Computed values

formula, symmetry, case, functional, remark, result
HgI2/PtSTe bilayer, -, -, r²SCAN+rVV10 with HSE06 band edges, this method failed a lab check: barrier for holes, valence band step from HgI2 to PtSTe 1.39 eV
Na2NiS2, Cmc21, -, r2SCAN, -, E(VB) − E(VB−1) 0.00 eV
NiTiGe, P4/nmm, -, PBEsol, doubtful, bulk resistivity at room temperature 41.5 μΩ cm
Cu2ZrSc3, P4mm, -, r2SCAN, -, mean Bader charge on scandium atoms 1.11 e; mean Bader charge on zirconium atoms 0.13 e; mean Bader charge on copper atoms -1.62 e
TiW3P6O24, P1, -, HSE06, -, calculated Eg^dir 1.26 eV
OsBaKO4, I4mm, -, r2SCAN, -, Os-projected spin moment magnitude from a calculation with spin-orbit coupling 1.05 Bohr magnetons
Al9PbP9Te2S36, P1, -, HSE06, -, calculated E_gap 1.80 eV
Sr3Sc(BO3)3, R-3, at 600 K, r2SCAN, -, phononic part of the thermal conductivity for heat flow along the crystallographic a axis 1.1 W/m-K; b-axis lattice thermal conductivity 1.1 W/m-K; κph ∥ c 1.5 W/m-K
PdNiVTi5, Pmm2, under biaxial strain of +3% in the (100) plane, r2SCAN, -, lowest optical phonon frequency at Γ (imaginary shown as negative) 135.1 cm-1
Ca4Pd3Ge, Pmm2, -, r2SCAN, -, interband part of Im ε(ω) at a photon energy of 0.5 eV 41; interband part of Im ε(ω) at a photon energy of 0.75 eV 39; interband part of Im ε(ω) at a photon energy of 1 eV 23; interband part of Im ε(ω) at a photon energy of 1.25 eV 20; interband part of Im ε(ω) at a photon energy of 1.5 eV 17; interband part of Im ε(ω) at a photon energy of 2 eV 11
RbPuO4, P21/c, -, r²SCAN+U, -, E_hull 12 meV atom⁻¹; ρ 6.43 g/cc
ordered Cs0.5Rb0.25K0.25Cl, P2/m, -, PBEsol, -, static dielectric constant 5.9
SnThCl6, P-31c, -, r²SCAN+rVV10, -, E_hull 75 meV atom⁻¹; cohesive energy per atom 4.21 eV per atom; ρ 3.85 g/cc; ΔHf (incl. SOC) -1.995 eV per atom
SrCaAg3, Cmcm, -, r2SCAN, -, reflectivity at 450 nm 65 %; reflectivity at 550 nm 66 %; reflectivity at 633 nm 68 %; reflectivity at 650 nm 67 %
SnAg2BaSe2S2, C2, -, r²SCAN+rVV10, -, C44 17.5 GPa; C55 11.9 GPa; C66 18.9 GPa; C15 1.9 GPa; C25 -5.6 GPa; C35 -2.1 GPa
In4Pd2MgLa, Amm2, -, r2SCAN, -, interband part of Im ε(ω) at a photon energy of 0.5 eV 62; interband part of Im ε(ω) at a photon energy of 0.75 eV 52; interband part of Im ε(ω) at a photon energy of 1 eV 44; interband part of Im ε(ω) at a photon energy of 1.25 eV 36; interband part of Im ε(ω) at a photon energy of 1.5 eV 28; interband part of Im ε(ω) at a photon energy of 2 eV 20
MgSc, Pmmn, -, r2SCAN, -, D(EF) 0.99 per eV per atom
half-Heusler YAuSn, F-43m, "(100) surface, ending in half a plane of Au over YSn, from the bulk band edges", HSE06, -, surface electron affinity χ 3.65 eV
Pu2ThO6, P-3m1, -, r2SCAN, -, total magnetic moment per atom 0.89 Bohr magnetons per atom
Mg3Y5, P4/mmm, -, r2SCAN, -, D(EF) 0.87 per eV per atom
RhBaK2O4, I-4m2, -, r²SCAN shifted to the HSE06 gap, -, calculated onset–gap separation (E_onset − E_gap) 0.14 eV; threshold energy for direct absorption of 10 per micrometer 2.94 eV; direct-transition absorption coefficient α(589 nm) 0.00 per μm; ideal solar conversion efficiency of a 0.5 micron thick PV cell without phonon-assisted absorption 9.3 %
ordered Ba1.5Sr1.5Pd2, Amm2, -, r2SCAN, -, Ba 5d contribution to N(EF) in states per eV per Ba atom 0.36; Sr 4d contribution to N(EF) in states per eV per Sr atom 0.25; Pd 4d contribution to N(EF) in states per eV per Pd atom 0.057
ordered AgGa1.5Al1.5, C2/m, -, r2SCAN, -, unscreened Drude plasma frequency ħω_p 7.87 eV; smallest principal Drude plasma energy ħω_p 6.19 eV; lowest plasmon energy 13.60 eV; localized surface plasmon resonance quality factor −ε1/ε2 at 633 nm 1.2; percentage of solar radiation absorbed by an opaque slab 17 %; luminous transmittance of a 10 nm thick film 12 %
MoNpRbO6, C2/m, -, HSE06, -, calculated Eg^dir 0.32 eV
FrPdPo, C2/m, -, r²SCAN+rVV10, -, unscreened Drude plasma frequency ħω_p 2.87 eV; smallest principal Drude plasma energy ħω_p 0.32 eV; percentage of solar radiation absorbed by an opaque slab 70 %; luminous transmittance of a 10 nm thick film 72 %; ⟨ε2^inter⟩ (800–2500 nm) 3.0
AlCdAsSe, R3m, at T = 300 K, r²SCAN+rVV10, -, phononic part of the thermal conductivity for heat flow along the crystallographic a axis 12 W/m-K; b-axis lattice thermal conductivity 12 W/m-K; κph ∥ c 9.0 W/m-K
Al2Co, I4/mmm, -, r2SCAN, -, ρ 4.88 g/cc
MnCu6Y4S10, P-1, -, r2SCAN, -, "band-gap shift per unit pressure -0.5 meV/GPa; calculated volume deformation potential of the band gap aV 0.04 eV; calculated direct band gap deformation potential ∂Eg,dir/∂ln V 0.63 eV; logarithmic volume derivative of the magnetic moment 0.05; bulk modulus under hydrostatic loading 88.7 GPa"
Sr2Al2Br, R-3m, -, r²SCAN+rVV10, -, EFG Vzz (Sr) 3.07 ×10²¹ V/m²; EFG asymmetry parameter η at the Sr site 0.00; abs(CQ) for Sr 22.7 MHz; highest Sr NQR frequency 3.78 MHz; EFG Vzz (Al) 0.81 ×10²¹ V/m²; EFG asymmetry parameter η at the Al site 0.00
Ga2InAg3S6, C2/m, -, PBEsol, doubtful: it relaxed to a cell whose proportions differ from the given one's by over 8%, "orientationally averaged electronic relative permittivity εr,∞ 8.199; n_avg (long-wavelength limit, mean over directions) 2.863"
C14H16N10O8S2, P-1, -, r²SCAN+rVV10, -, E_hull 431 meV atom⁻¹; cohesive energy per atom 4.57 eV per atom; ρ 1.65 g/cc
TiGa2O2, P2/m, -, r2SCAN, -, ρ 4.81 g/cc; energy above the convex hull of competing phases 80 meV atom⁻¹; cohesive energy per atom 5.12 eV per atom; D(EF) 0.23 per eV per atom